Calculated properties

PBEsol+DMFT predicts that Zr3TiC2In2 [P3m1] has an electronic heat capacity coefficient γ of 5.360 mJ/(mol K²).

PBEsol+DMFT gives Ni$_3$Sr$_4$Sb [Pmm2, orthorhombic] an electronic heat capacity coefficient γ of 13.376 mJ/(mol K²).